| Compound | System | Theory | Remark | (5−/6−) charge transition level above the VBM [eV] | (5−/6−) charge transition level below the CBM [eV] |
|---|---|---|---|---|---|
| corundum (aluminum oxide) | magnesium–carbon complex (Mg_{Al}–C_{Al}) | HSE06 | C_Al–Mg_Al(-5) has rearranged away from the named sites; the host may rearrange around C_Al–Mg_Al(-5); some electrons of C_Al–Mg_Al(-5) may be the host's own; C_Al–Mg_Al(-5) may not be converged; C_Al–Mg_Al(-6) can rearrange into a lower defect; C_Al–Mg_Al(-6) has rearranged away from the named sites; the host may rearrange around C_Al–Mg_Al(-6); some electrons of C_Al–Mg_Al(-6) may be the host's own; C_Al–Mg_Al(-6) may not be converged | 7.89 | 0.22 |